Calculations on Sr3CeS7 [Imm2] with r2SCAN+rVV10 yield a distance to the convex hull of 3 meV atom⁻¹, an atomization energy per atom of 4.81 eV atom⁻¹ and a mass per unit volume of 3.79 g/cm3.